Calculated properties

In2AlGa3P6 (indium aluminum gallium phosphide) (space group P1) by DFT-HSE06 (remark: doubtful: it includes the strain energy of another functional's geometry) → energy of mixing ΔE_mix (reference states: InAl2P3 and InGa2P3, both in space group Cc) 0.790 meV atom⁻¹